First-principles data

compound	symmetry	method	result
BaLi<sub>2</sub>Si	Pmmn	r2SCAN+rVV10	cell volume (8 atoms) 195.6 Å³
HfCa<sub>4</sub>As<sub>4</sub>	P-3	r²SCAN	cell volume (Z = 3) 743.0 Å³
SnZr<sub>2</sub>GeSi<sub>2</sub>N<sub>8</sub>	Pm	GGA-PBE	cell volume 197.7 Å³; number of formula units Z 1
SnNbS<sub>4</sub>	P2/m	PBE+D3(BJ)	cell volume (Z = 1) 126.3 Å³